DFT results

compound; symmetry; method; remark; result
Ca1 N2 Sr1 Zn1; I4mm; r2SCAN + spin-orbit coupling; The undoped crystal's own electrons and holes change the coefficient by 10 μV/K or more up to 10¹⁸ per cm³ at 900 K, and the second set's often at heavier doping and lower temperature too. Those values hang on the gap, and on giving electrons and holes the same relaxation time. r2SCAN usually makes a gap too narrow. HSE06 gives these bands a gap of 1.68 eV; "conductivity-to-relaxation-time ratio (undoped, a direction, 600 K) 0.00024 ×10¹⁸ per Ω m s; conductivity-to-relaxation-time ratio (undoped, a direction, 900 K) 0.019 ×10¹⁸ per Ω m s; ratio of c-axis electrical conductivity to relaxation time at 600 K without doping 6.6e-05 ×10¹⁸ per Ω m s; ratio of c-axis electrical conductivity to relaxation time at 900 K without doping 0.0062 ×10¹⁸ per Ω m s"
Hf1 P2; Pnma; HSE06 + spin-orbit coupling; -; "intrinsic σ/τ at 300 K 76 ×10¹⁸ per Ω m s; intrinsic σ/τ at 600 K 77 ×10¹⁸ per Ω m s; intrinsic σ/τ at 900 K 80 ×10¹⁸ per Ω m s"
Hg1 Na2 Pb1; F-43m; HSE06 + spin-orbit coupling; -; "intrinsic σ/τ at 300 K 74 ×10¹⁸ per Ω m s; intrinsic σ/τ at 600 K 76 ×10¹⁸ per Ω m s; intrinsic σ/τ at 900 K 80 ×10¹⁸ per Ω m s"
monoclinic BaBiO3; C2/m; r2SCAN + spin-orbit coupling; The undoped crystal's own electrons and holes change the coefficient by 10 μV/K or more up to 10¹⁸ per cm³ at 300 K, up to 10²⁰ at 600 K and up to 10²⁰ at 900 K, and the second set's often at heavier doping and lower temperature too. Those values, of which some even have their sign reversed, hang on the gap, and on giving electrons and holes the same relaxation time. r2SCAN usually makes a gap too narrow. HSE06 gives these bands a gap of 0.59 eV; "lowest principal conductivity over scattering time at 300 K without doping 0.036 ×10¹⁸ per Ω m s; lowest principal conductivity over scattering time at 600 K without doping 0.95 ×10¹⁸ per Ω m s; lowest principal conductivity over scattering time at 900 K without doping 3.6 ×10¹⁸ per Ω m s"
SrCuAs; P63/mmc; HSE06 + spin-orbit coupling; -; "intrinsic σ/τ at 300 K 0.00025 ×10¹⁸ per Ω m s; intrinsic σ/τ at 600 K 0.070 ×10¹⁸ per Ω m s; intrinsic σ/τ at 900 K 0.61 ×10¹⁸ per Ω m s"
Mg2 N3 Ta1; C2/m; r2SCAN + spin-orbit coupling; -; intrinsic σ/τ at 900 K 0.00056 ×10¹⁸ per Ω m s
As1 Sb3 Sn2 Zn2; C2; HSE06 + spin-orbit coupling; -; "σ/τ in the direction of maximum conductivity at zero doping and T = 300 K 0.00089 ×10¹⁸ per Ω m s; σ/τ in the direction of maximum conductivity at zero doping and T = 600 K 0.081 ×10¹⁸ per Ω m s; σ/τ in the direction of maximum conductivity at zero doping and T = 900 K 0.53 ×10¹⁸ per Ω m s; undoped electrical conductivity over relaxation time along the second principal axis at 300 K 0.00070 ×10¹⁸ per Ω m s; undoped electrical conductivity over relaxation time along the second principal axis at 600 K 0.063 ×10¹⁸ per Ω m s; undoped electrical conductivity over relaxation time along the second principal axis at 900 K 0.43 ×10¹⁸ per Ω m s"
SrCaZnP2; Cmc21; r2SCAN + spin-orbit coupling; The undoped crystal's own electrons and holes change the coefficient by 10 μV/K or more up to 10¹⁸ per cm³ at 600 K and up to 10¹⁹ at 900 K, and the second set's often at heavier doping and lower temperature too. Those values hang on the gap, and on giving electrons and holes the same relaxation time. r2SCAN usually makes a gap too narrow. HSE06 gives these bands a gap of 0.99 eV; "ratio of c-axis electrical conductivity to relaxation time at 300 K without doping 1.7e-05 ×10¹⁸ per Ω m s; ratio of c-axis electrical conductivity to relaxation time at 600 K without doping 0.015 ×10¹⁸ per Ω m s; ratio of c-axis electrical conductivity to relaxation time at 900 K without doping 0.19 ×10¹⁸ per Ω m s"
SrAuScSe3; P21/m; r2SCAN + spin-orbit coupling; The undoped crystal's own electrons and holes change the coefficient by 10 μV/K or more up to 10¹⁹ per cm³ at 300 K, up to 10²⁰ at 600 K and up to 10²⁰ at 900 K, and the second set's often at heavier doping and lower temperature too. Those values, of which some even have their sign reversed, hang on the gap, and on giving electrons and holes the same relaxation time. r2SCAN usually makes a gap too narrow. HSE06 gives these bands a gap of 0.50 eV; "lowest principal conductivity over scattering time at 300 K without doping 0.083 ×10¹⁸ per Ω m s; lowest principal conductivity over scattering time at 600 K without doping 0.20 ×10¹⁸ per Ω m s; lowest principal conductivity over scattering time at 900 K without doping 0.33 ×10¹⁸ per Ω m s"
Cu3 K1 Se2; C2/m; HSE06 + spin-orbit coupling; -; "σ/τ in the direction of maximum conductivity at zero doping and T = 600 K 0.00043 ×10¹⁸ per Ω m s; σ/τ in the direction of maximum conductivity at zero doping and T = 900 K 0.018 ×10¹⁸ per Ω m s; undoped electrical conductivity over relaxation time along the second principal axis at 600 K 0.00034 ×10¹⁸ per Ω m s; undoped electrical conductivity over relaxation time along the second principal axis at 900 K 0.016 ×10¹⁸ per Ω m s; lowest principal conductivity over scattering time at 600 K without doping 0.00023 ×10¹⁸ per Ω m s; lowest principal conductivity over scattering time at 900 K without doping 0.011 ×10¹⁸ per Ω m s"
Ag1 Cu1 S1; Cmcm; r2SCAN + spin-orbit coupling; The undoped crystal's own electrons and holes change the coefficient by 10 μV/K or more up to 10¹⁹ per cm³ at 600 K and up to 10²⁰ at 900 K, and the second set's often at heavier doping and lower temperature too. Those values, of which some even have their sign reversed, hang on the gap, and on giving electrons and holes the same relaxation time. r2SCAN usually makes a gap too narrow. HSE06 gives these bands a gap of 1.03 eV; "intrinsic σ/τ at 300 K 0.00087 ×10¹⁸ per Ω m s; intrinsic σ/τ at 600 K 0.14 ×10¹⁸ per Ω m s; intrinsic σ/τ at 900 K 1.0 ×10¹⁸ per Ω m s"
Sb1 Se1 Te1; C2/m; r2SCAN + spin-orbit coupling; The undoped crystal's own electrons and holes change the coefficient by 10 μV/K or more up to 10¹⁹ per cm³ at 300 K, up to 10²⁰ at 600 K and up to 10²⁰ at 900 K, and the second set's often at heavier doping and lower temperature too. Those values, of which some even have their sign reversed, hang on the overlap, and on giving electrons and holes the same relaxation time. r2SCAN can close a real gap. HSE06 gives these bands a gap of 0.21 eV; "σ/τ in the direction of maximum conductivity at zero doping and T = 300 K 4.0 ×10¹⁸ per Ω m s; σ/τ in the direction of maximum conductivity at zero doping and T = 600 K 11 ×10¹⁸ per Ω m s; σ/τ in the direction of maximum conductivity at zero doping and T = 900 K 22 ×10¹⁸ per Ω m s; undoped electrical conductivity over relaxation time along the second principal axis at 300 K 1.1 ×10¹⁸ per Ω m s; undoped electrical conductivity over relaxation time along the second principal axis at 600 K 3.2 ×10¹⁸ per Ω m s; undoped electrical conductivity over relaxation time along the second principal axis at 900 K 6.9 ×10¹⁸ per Ω m s"